## V4Mn3Ir (Pmmm)
DFT (r2SCAN) results
elastic modulus c11: 247 GPa
elastic modulus c12: 78.9 GPa
elastic modulus c13: 61.9 GPa
elastic modulus c22: 265 GPa
elastic modulus c23: 46.1 GPa
elastic modulus c33: 250 GPa

## Sc4SiAsTe2 (P2/m)
DFT (r2SCAN) results
elastic modulus c44: 58.7 GPa
elastic modulus c55: 58.3 GPa
elastic modulus c66: 50.8 GPa
elastic modulus c15: -14.6 GPa
elastic modulus c25: 14.9 GPa
elastic modulus c35: -0.1 GPa

## Cu3VTeS3 (R3m)
DFT (r2SCAN) results
elastic modulus c11: 76.6 GPa
elastic modulus c12: 24.1 GPa
elastic modulus c13: 31.6 GPa
elastic modulus c33: 76.7 GPa
elastic modulus c44: 32.7 GPa
elastic modulus c14: 3.6 GPa

## RbTb2Ag3Te5 (Cmcm)
r²SCAN+rVV10 results
elastic modulus c44: 19.8 GPa
elastic modulus c55: 19.6 GPa
elastic modulus c66: 17.1 GPa